MnP-type PtGe(0 0 1) surface in Pnma, no. 62, Ge-terminated, with Pt beneath by r²SCAN → electron work function 4.76 eV